Simulation summary

Mn2CoPt [P4/mmm, tetragonal] by GGA-PBEsol -> volume of the unit cell (Z = 1) 51.84 Å³
gallium(III) telluride [Fmm2, orthorhombic] by r2SCAN+D3(BJ) -> unit cell volume 568.3 Å³, number of formula units Z 4
CdFeMo2O8 [P2] by r²SCAN -> cell volume (12 atoms) 139.7 Å³
NaCl-type barium sulfide by AM05 -> volume of the conventional unit cell 261.5 Å³, number of formula units Z 4